First-principles data

r²SCAN with HSE06 band edges run on monosodium phosphoramidate (space group P63), Cl(O) finished: transition level ε(1+/1-) measured from the VBM = 4.54 eV, transition level ε(1+/1-) measured down from the CBM = 2.52 eV